Computed values

Q: What does r2SCAN meta-GGA give for the Ti-Pd-Zn compound Ti₈PdZn₃ in P4/mmm?
A: The real relative permittivity (n² − k²) at 633 nm is -0.93 and the optical dielectric constant (imaginary part, 633 nm) is 28.

Q: What does r2SCAN meta-GGA give for Ba₂Ir₂Ga₂B (barium iridium gallium boride) in C2/m?
A: The real relative permittivity (n² − k²) at 633 nm is 4.4 and the optical dielectric constant (imaginary part, 633 nm) is 13.

Task: estimate the r2SCAN meta-GGA result for RhPtAl in I4mm.
Answer: real relative permittivity (n² − k²) at 633 nm -4.8 and optical dielectric constant (imaginary part, 633 nm) 15

Q: What does r2SCAN meta-GGA give for the Pd-Zn-In compound Pd₂ZnIn₂ in P-3m1?
A: The real relative permittivity (n² − k²) at 633 nm is -0.50 and the optical dielectric constant (imaginary part, 633 nm) is 11.

Task: estimate the r2SCAN meta-GGA result for MnFeRhSi (manganese iron rhodium silicide) in F-43m.
Answer: real relative permittivity (n² − k²) at 633 nm 8.4 and optical dielectric constant (imaginary part, 633 nm) 19

Q: What does r2SCAN meta-GGA give for the Sr-Au-Sn compound SrAu₄Sn in C2/m?
A: The real relative permittivity (n² − k²) at 633 nm is -12 and the optical dielectric constant (imaginary part, 633 nm) is 17.

Task: estimate the r2SCAN meta-GGA result for the La-Pd-Pt-Al compound La₂PdPt₄Al₃ in P-4m2.
Answer: real relative permittivity (n² − k²) at 633 nm -6.2 and optical dielectric constant (imaginary part, 633 nm) 16

Q: What does r2SCAN meta-GGA give for the Sc-Ta-Co compound ScTaCo₄ in F-43m?
A: The real relative permittivity (n² − k²) at 633 nm is -2.7 and the optical dielectric constant (imaginary part, 633 nm) is 33.

Q: What does r2SCAN meta-GGA give for the Pd-Cu-Zn compound PdCu₃Zn₄ in P4/mmm?
A: The real relative permittivity (n² − k²) at 633 nm is -16 and the optical dielectric constant (imaginary part, 633 nm) is 2.4.

Task: estimate the r2SCAN meta-GGA result for the Ta-Mo-Pt compound Ta₄Mo₃Pt in Pmmm.
Answer: real relative permittivity (n² − k²) at 633 nm -1.7 and optical dielectric constant (imaginary part, 633 nm) 37

Q: What does r2SCAN meta-GGA give for Pd₂InGe (palladium indium germanide) in P2₁/m?
A: The real relative permittivity (n² − k²) at 633 nm is -6.7 and the optical dielectric constant (imaginary part, 633 nm) is 12.

Q: What does r2SCAN meta-GGA give for the Mg-Rh-Zn compound Mg₃RhZn₈ in R3m?
A: The real relative permittivity (n² − k²) at 633 nm is -8.9 and the optical dielectric constant (imaginary part, 633 nm) is 40.

Q: What does r2SCAN meta-GGA give for the Sr-Ir-Ga-Al compound SrIrGa₃Al in Pmma?
A: The real relative permittivity (n² − k²) at 633 nm is 2.1 and the optical dielectric constant (imaginary part, 633 nm) is 29.

Task: estimate the r2SCAN meta-GGA result for Zr₃CN₂ in Immm.
Answer: real relative permittivity (n² − k²) at 633 nm -5.9 and optical dielectric constant (imaginary part, 633 nm) 2.4

Q: What does r2SCAN meta-GGA give for the La-Pt-Cu-Ga compound La₂PtCu₃Ga₄ in P-4m2?
A: The real relative permittivity (n² − k²) at 633 nm is -7.5 and the optical dielectric constant (imaginary part, 633 nm) is 16.

Q: What does r2SCAN meta-GGA give for the Ca-Ni-Ag compound CaNi₄Ag in F-43m?
A: The real relative permittivity (n² − k²) at 633 nm is -5.1 and the optical dielectric constant (imaginary part, 633 nm) is 20.